Task: estimate the DFT-r2SCAN result for YPd2Cu3 (P6/mmm).
Answer: bulk modulus 135 GPa

Task: estimate the DFT-r2SCAN result for SnNiSe (P213, #198).
Answer: bulk modulus 98 GPa

Q: What does DFT-r2SCAN give for Ni2ZrYP2 (P63/mmc, #194)?
A: The bulk modulus is 155 GPa.

Task: estimate the DFT-r2SCAN result for Fe3CoAl4 (P4/mmm).
Answer: bulk modulus 145 GPa